compound  symmetry  case  functional  result
T′-La2CuO4  I4/mmm  -2% biaxial strain in the (001) plane  PBEsol+DMFT  Sommerfeld constant 2.786 mJ/(mol K²)
Zn3BeSi2O8  C2  -  first-order quasi-harmonic phonons in HSE06 (with r2SCAN's k-mesh correction)  B_Reuss at 300 K from HSE06 151.9 GPa; HSE06 average coefficient of linear thermal expansion between 300 and 1000 K 5.4 ×10⁻⁶ K⁻¹; αL (directional avg., 300 K, HSE06) 3.7 ×10⁻⁶ K⁻¹; thermodynamic Grüneisen parameter at 300 K calculated with the HSE06 hybrid functional 0.64; specific heat at constant pressure at 300 K calculated with HSE06 237 J/(mol K); HSE06 thermal pressure coefficient at 300 K 1.68 MPa/K
Mo6LaSe4S4  No. 1  -  r²SCAN  energy above the ground-state hull 6 meV atom⁻¹; E_coh 4.99 eV/atom; Fermi-level density of states 0.52 per eV per atom; band value of the electronic specific heat coefficient 18.4 mJ/(mol K²); mass per unit volume 6.38 g/cm^3
V3GeC  Cmcm  -  PBEsol+DMFT at 600 K with a fixed double counting  magnetic-ion character at the poorer band edge in DMFT, set to 0 if gapless or if a wide band determines the gap 0.00 %; electronic heat capacity coefficient by DMFT 9.70 mJ/(mol K²)
FePtCo2Mn8  Pm  -  PBEsol+DMFT  Sommerfeld constant 111.94 mJ/(mol K²)
Al6Rh  No. 63  -  r²SCAN  energy above the ground-state hull 55 meV atom⁻¹; E_coh 4.21 eV/atom; Fermi-level density of states 0.35 per eV per atom; band value of the electronic specific heat coefficient 5.74 mJ/(mol K²); mass per unit volume 4.04 g/cm^3
In3Zn5La2  No. 72  -  r²SCAN  energy above the ground-state hull 20 meV atom⁻¹; E_coh 2.70 eV/atom; Fermi-level density of states 0.30 per eV per atom; band value of the electronic specific heat coefficient 7.1 mJ/(mol K²); mass per unit volume 7.17 g/cm^3
Sn4MoS8Se2  No. 156  -  PBEsol+DMFT  Sommerfeld constant 6.81 mJ/(mol K²)